DFT results

According to r²SCAN with HSE06 band edges, a chromium atom occupying a zirconium lattice site (CrZr) in SrZrF6 in Cmme, orthorhombic has an E_ZPL (electron capture, initial charge 0) of 4.92 eV, a relaxation energy E_rel (electron capture, initial charge 0) of 2.16 eV, an average phonon energy for electron capture in charge state 0 of 56 meV, a Huang–Rhys factor S (lower bound, electron capture, q = 0) of 38.4, a classical electron capture barrier for charge state 0 of 0.88 eV and a peak photon energy emitted if electron capture by the 0 charge state is radiative of 2.76 eV.